Simulation summary

r2SCAN shifted to the HSE06 gap with spin–orbit coupling predicts that V3Bi2K3O12 (space group #15) has a n (λ = 589 nm, E at 46° to a) of 2.06, an index of refraction along b at a wavelength of 589 nm of 2.10 and a principal refractive index at 589 nm (axis inclined 22° to c) of 2.10.

r²SCAN predicts that BaPdGaGe2 (space group I-4m2) has an orbital-resolved DOS at EF for Ba 5d (eV⁻¹ per Ba atom) of 0.34, an orbital-resolved DOS at EF for Pd 4d (eV⁻¹ per Pd atom) of 0.23, an orbital-resolved DOS at EF for Ga 4s (eV⁻¹ per Ga atom) of 0.053, an orbital-resolved DOS at EF for Ga 4p (eV⁻¹ per Ga atom) of 0.13, an orbital-resolved DOS at EF for Ge 4s (eV⁻¹ per Ge atom) of 0.033 and an orbital-resolved DOS at EF for Ge 4p (eV⁻¹ per Ge atom) of 0.30.

r2SCAN with spin–orbit coupling predicts that electron transport in ScCuTe2 (space group #12) (remark: The undoped crystal's own electrons and holes change the coefficient by 10 μV/K or more up to 10¹⁹ per cm³ at 300 K, up to 10²⁰ at 600 K and up to 10²⁰ at 900 K, and the second set's often at heavier doping and lower temperature too. Those values, of which some even have their sign reversed, hang on the gap, and on giving electrons and holes the same relaxation time. r2SCAN usually makes a gap too narrow. HSE06 gives these bands a gap of 0.48 eV) has a peak thermoelectric power factor per relaxation time at 300 K for a thermopower magnitude of 100 μV/K or more of 11 ×10¹⁰ W/(m K² s).

r2SCAN with HSE06 band edges predicts that GaSb(001) covered by WC (remark: this method failed a lab check: a barrier's change between two contacts on one III–V crystal; this method failed a lab check: a barrier's change between two nitrides or other such compounds on Si or Ge) has an n-type barrier height of 0.42 eV and a p-type barrier height of 0.12 eV.

r²SCAN predicts that ZnInF6 (space group R-3) has an average phonon wavenumber of 251 1/cm, a first-moment Debye temperature of 482 K, a largest phonon band gap of 0 1/cm, a vibrational zero-point energy of 46.7 meV per atom and a specific heat at constant volume at 298 K of 0.587 kJ/(kg K).

mTASK gives In substituting for Cd (site 4 of 4) in Cd2ZnS2Te (space group P3m1) (6.25% In) (remark: doubtful: the moment doesn't fit the electron count, so bands are partly filled on this k-mesh) a calculated largest energy gap near the Fermi level of 1.065 eV and a calculated energy separation between the highest filled and lowest empty states of 0.000 eV.

HSE06 predicts that Cr substituting for V (site 4 of 4) in V15Ru (space group Pm-3m) (1 in 30) (remark: doubtful: it includes the strain energy of another functional's geometry) has a substitutional energy of 0.81 eV.

r2SCAN+rVV10 and r2SCAN predicts that Zn2Sn2As3P (space group C2) has an electron–LO-phonon coupling constant αe of 0.050, a polaronic binding energy of a conduction electron of 1.6 meV, an electron effective mass including polaronic renormalisation of 0.045 m0, a Fröhlich coupling constant α for holes of 0.139, a polaron binding energy Ep (holes) of 4.6 meV and an effective longitudinal optical phonon frequency of 33 meV.

HSE06 predicts that InGeSe (space group #166) has a calculated min. direct gap of 0.78 eV.

r²SCAN gives ZnPd2Y3 (space group #123) an imaginary part of the interband dielectric function at 3 eV of 6.5 and an imaginary part of the interband dielectric function at 5 eV of 9.0.

PBEsol predicts that the (110) surface of Ca4FeO5 (space group I4/m) (10.4 Å film) (remark: doubtful: the result may have an error that comes from the set-up or the analysis) has a highest spin magnetic moment among all atomic sites of 3.345 μ_B.

r2SCAN+rVV10 gives Al2SrSb2 (space group #166) (at T = 300 K) a lattice thermal conductivity (kL) of 10 W/(m K), a kL (no isotope scattering) of 10 W/(m K), a lattice thermal conductivity at a grain size of 100 nm of 6.6 W/(m K), a thermal diffusivity due to phonons of 7.9 mm²/s, a CV/V of 1.30 MJ/(m³ K) and a mode-heat-capacity-weighted average anharmonic linewidth as a percentage of frequency of 0.72.